| Compound | Symmetry | Theory | Result |
|---|---|---|---|
| ordered Sc0.5Al0.5N | P-4m2, #115 | r²SCAN | unit cell volume (4 atoms) 49.58 Å³; volume per atom 12.40 Å³ |
| In1 Na1 O2 | R-3m, #166 | GGA-PBE | unit cell volume (hexagonal axes) 157.2 Å³; number of formula units Z 3 |
| Al2 Se5 | C2/m, #12 | SevenNet-0+D3(BJ) (machine-learned potential) | cell volume (Z = 2) 347.7 Å³ |
| In4GaTe5 | Cmcm | r2SCAN+rVV10 | volume of the conventional unit cell 2790 Å³; number of formula units Z 8; volume per atom 34.88 Å³ |